First-principles data

Ti4MoBi (C2/m); PBEsol+DMFT; electronic heat capacity coefficient γ: 9.720 mJ/(mol K²)
AuLaLiO₆Y (P2₁, no. 4), element: Au; r²SCAN, harmonic, at constant volume; harmonic heat capacity at 298 K by r2SCAN: 197 J/(mol K)
ordered Ge₀.₅Sn₀.₅ (Pmma, no. 51); PET-OMAD-S (machine-learned potential); lowest optical phonon at the zone centre (negative if imaginary): 46.91 cm⁻¹; mean linear thermal expansion coefficient at 300 K: 6.580 10⁻⁶/K; mean Grüneisen parameter at 300 K: 0.695; heat capacity at constant pressure at 300 K: 23.90 J/(mol K); entropy at 298.15 K: 39.53 J/(mol K)
AlB₆Ti₂ (P6/mmm, no. 191); r²SCAN; energy above hull: 36 meV/atom; cohesive energy: 6.30 eV/atom; states at Fermi level: 0.19 per eV per atom; unenhanced Sommerfeld coefficient: 4.05 mJ/(mol K²); density: 4.10 g/cm³
CoRuAl (I4mm); PBEsol+DMFT; electronic heat capacity coefficient γ: 21.333 mJ/(mol K²)
sodalite-type ClGa₃Li₄O₁₂Si₃; r²SCAN; isochoric heat capacity (50 K): 53 J/(mol K); isochoric heat capacity (100 K): 150 J/(mol K); isochoric heat capacity (200 K): 301 J/(mol K); isochoric heat capacity (298 K): 393 J/(mol K); isochoric heat capacity (600 K): 508 J/(mol K); isochoric heat capacity (1000 K): 547 J/(mol K)
GeSiTa (P4/nmm, no. 129); PBEsol; lowest optical phonon at the zone centre (negative if imaginary): 122.1 cm⁻¹; mean linear thermal expansion coefficient at 300 K: 7.481 10⁻⁶/K; mean Grüneisen parameter at 300 K: 1.606; heat capacity at constant pressure at 300 K: 68.88 J/(mol K); entropy at 298.15 K: 84.75 J/(mol K)
Sc2Co5AlB2 (P4/mbm); r²SCAN; energy above hull: 0.0 meV/atom; cohesive energy: 5.27 eV/atom; states at Fermi level: 0.23 per eV per atom; unenhanced Sommerfeld coefficient: 5.3 mJ/(mol K²); density: 6.50 g/cm³
CoNi₄Pd (C2/m, no. 12), -3% uniaxial strain along [100]; PBEsol+DMFT; electronic heat capacity coefficient γ: 160.74 mJ/(mol K²)
GaHf₂Mn₃ (R3̄m, no. 166), at 5 GPa; PBEsol+DMFT; electronic heat capacity coefficient γ: 21.264 mJ/(mol K²)
L10 CuPd; PBEsol; mean linear thermal expansion coefficient at 300 K: 12.17 10⁻⁶/K; mean Grüneisen parameter at 300 K: 2.191; heat capacity at constant pressure at 300 K: 49.34 J/(mol K); entropy at 298.15 K: 69.76 J/(mol K)
Ti3SnC (Pm-3m); PBEsol+DMFT; electronic heat capacity coefficient γ: 12.860 mJ/(mol K²)
O₅SrTi₂ (Cmcm, no. 63); r²SCAN; isochoric heat capacity (50 K): 23.2 J/(mol K); isochoric heat capacity (100 K): 60.8 J/(mol K); isochoric heat capacity (200 K): 121.6 J/(mol K); isochoric heat capacity (298 K): 153.6 J/(mol K); isochoric heat capacity (600 K): 185.6 J/(mol K); isochoric heat capacity (1000 K): 194.4 J/(mol K)
AgMg₄Ni (P4/mmm, no. 123); r²SCAN; energy above hull: 41 meV/atom; cohesive energy: 2.49 eV/atom; states at Fermi level: 0.40 per eV per atom; unenhanced Sommerfeld coefficient: 5.64 mJ/(mol K²); density: 4.09 g/cm³
Y₅Zn (C2/m, no. 12); r²SCAN; energy above hull: 53 meV/atom; cohesive energy: 3.76 eV/atom; states at Fermi level: 1.05 per eV per atom; unenhanced Sommerfeld coefficient: 14.82 mJ/(mol K²); density: 4.70 g/cm³
AsLa₄SSe₂ (P2/m, no. 10); r²SCAN+rVV10; energy above hull: 7 meV/atom; cohesive energy: 5.79 eV/atom; states at Fermi level: 0.44 per eV per atom; unenhanced Sommerfeld coefficient: 8.40 mJ/(mol K²); density: 6.14 g/cm³
AgBr₅CuK (C2/c, no. 15); r²SCAN+rVV10; energy above hull: 61 meV/atom; cohesive energy: 2.68 eV/atom; states at Fermi level: 0.09 per eV per atom; unenhanced Sommerfeld coefficient: 1.68 mJ/(mol K²); density: 4.33 g/cm³
Co₃GeIrSi₃ (R3, no. 146); PBEsol+DMFT; electronic heat capacity coefficient γ: 3.872 mJ/(mol K²)
BaPdSb (I4₁md, no. 109); r²SCAN+rVV10; energy above hull: 0.0 meV/atom; cohesive energy: 4.17 eV/atom; states at Fermi level: 0.53 per eV per atom; unenhanced Sommerfeld coefficient: 3.72 mJ/(mol K²); density: 6.94 g/cm³; formation energy with spin-orbit coupling: -1.016 eV/atom
Al₂IrRu₃Ti₂ (I4̄m2, no. 119); PBEsol+DMFT; electronic heat capacity coefficient γ: 9.696 mJ/(mol K²)
τ-manganese aluminum (MnAl) (P4/mmm, no. 123); r²SCAN; energy above hull: 0.0 meV/atom; cohesive energy: 3.73 eV/atom; states at Fermi level: 0.36 per eV per atom; unenhanced Sommerfeld coefficient: 1.70 mJ/(mol K²); density: 4.90 g/cm³ [experimental value: MnAl (τ (L1_0), P4/mmm): density = 5.2 g/cm³]
Ti5Ru4Au (P4/mmm); r²SCAN; energy above hull: 47 meV/atom; cohesive energy: 5.92 eV/atom; states at Fermi level: 0.46 per eV per atom; unenhanced Sommerfeld coefficient: 10.9 mJ/(mol K²); density: 9.33 g/cm³; formation energy with spin-orbit coupling: -0.725 eV/atom
MoO₈P₂ (C2/m, no. 12); r²SCAN+rVV10; isochoric heat capacity (50 K): 24 J/(mol K); isochoric heat capacity (100 K): 68 J/(mol K); isochoric heat capacity (200 K): 134 J/(mol K); isochoric heat capacity (298 K): 175 J/(mol K); isochoric heat capacity (600 K): 233 J/(mol K); isochoric heat capacity (1000 K): 257 J/(mol K)
Cs2HgSnTe4 (I-42m); PBEsol; entropy at 298.15 K: 426.32 J/(mol K)
Li₈O₆Ta (P1̄, no. 2); r²SCAN; isochoric heat capacity (50 K): 20 J/(mol K); isochoric heat capacity (100 K): 76 J/(mol K); isochoric heat capacity (200 K): 198 J/(mol K); isochoric heat capacity (298 K): 270 J/(mol K); isochoric heat capacity (600 K): 342 J/(mol K); isochoric heat capacity (1000 K): 362 J/(mol K)
ordered La₂NiZr₀.₅Ti₀.₅O₆ (P2₁/m, no. 11); a learned potential, harmonic, on a structure that the potential relaxed and DFT didn't; ratio of the lowest phonon gap's upper edge to its lower (1 if there is no gap) by a learned potential: 1; zero-point energy by a learned potential: 59.0 meV per atom; vibrational entropy at 298 K by a learned potential: 214 J/(mol K)
Co₂Rh₃Ru₃ (Pmm2, no. 25), at 7.5 GPa; PBEsol+DMFT; electronic heat capacity coefficient γ: 38.416 mJ/(mol K²)
Ge₃InN₅ (Pm, no. 6); PET-MAD, harmonic, at constant volume, on a structure that the potential relaxed and DFT didn't; harmonic heat capacity at 298 K by a learned potential: 154.8 J/(mol K)
YRh4ZnAl2 (P4/mmm); r²SCAN; energy above hull: 78 meV/atom; cohesive energy: 5.20 eV/atom; states at Fermi level: 0.19 per eV per atom; unenhanced Sommerfeld coefficient: 3.52 mJ/(mol K²); density: 8.68 g/cm³
Sc8Co2Bi (C2/m); r²SCAN; energy above hull: 98 meV/atom; cohesive energy: 4.19 eV/atom; states at Fermi level: 0.75 per eV per atom; unenhanced Sommerfeld coefficient: 19.4 mJ/(mol K²); density: 4.73 g/cm³; formation energy with spin-orbit coupling: -0.185 eV/atom
CrSe₆V₃ (P1̄, no. 2); r²SCAN; vibrational entropy (50 K): 33 J/(mol K); vibrational entropy (100 K): 114 J/(mol K); vibrational entropy (200 K): 248 J/(mol K); vibrational entropy (298 K): 340 J/(mol K); vibrational entropy (600 K): 509 J/(mol K); vibrational entropy (1000 K): 635 J/(mol K)
Ag₂BaGeS₂Se₂ (C2, no. 5); r²SCAN+rVV10; vibrational entropy (50 K): 63.2 J/(mol K); vibrational entropy (100 K): 141.6 J/(mol K); vibrational entropy (200 K): 252.8 J/(mol K); vibrational entropy (298 K): 326.4 J/(mol K); vibrational entropy (600 K): 461.6 J/(mol K); vibrational entropy (1000 K): 562.4 J/(mol K)